Calculated properties

MoGe in P213 was studied in HSE06 hybrid DFT, where its unit cell volume (Z = 4) equals 121.1 Å³ and its volume per atom equals 15.14 Å³.
orthorhombic MgCrMn<sub>2</sub>B<sub>4</sub> in #47 was studied in rev-vdW-DF2, where its cell volume V equals 72.09 Å³ and its number of formula units Z equals 1.
Ge was studied in DFT (PBEsol), where its volume of the conventional unit cell (8 atoms) equals 183.9 Å³.
Within DFT (PBEsol), BaSrHf2Au4Bi4 in R3m is found to have a unit-cell volume (hexagonal axes) of 1012 Å³, a number of formula units Z of 3 and a volume per atom of 28.10 Å³.